First-principles data

| Compound | Space group | Functional | Mean hole effective mass m$_h$* [m_e] |
|---|---|---|---|
| CsGdHgTe$_3$ | Cmcm, #63 | r2SCAN+rVV10, without spin-orbit coupling, averaged at 300 K, over all directions | 0.47 |
| Fe$_2$GeHf | Fm$\bar{3}$m, #225 | r2SCAN+rVV10, without spin-orbit coupling, averaged at 300 K, over all directions | 0.44 |